Calculated properties

[EAM (force field)] MgPd3Ni2 in P-3m1, No. 164: volume of the conventional unit cell (6 atoms) = 90.17 Å³, volume per atom = 15.03 Å³
[DFT (r2SCAN)] Zn2AgF5 in Cmcm, No. 63: volume of the conventional unit cell = 411.6 Å³, number of atoms in the cell = 32, volume per atom = 12.86 Å³